Calculated properties

G₀W₀@HSE06 with spin-orbit coupling predicts that ZrZn2Sn (P4/mmm) has a G₀W₀ margin of the topological class of 1.81 eV.

G0W0's levels and their symmetry (from r2SCAN, with HSE06's spin-orbit coupling) predicts that hafnium arsenide (HfAs$_2$) (Pnma) (start: r²SCAN) has a G₀W₀ margin of the topological class of 0.08 eV and an E$_{inv}$ (G0W0, negative for inverted bands) of 0.08 eV.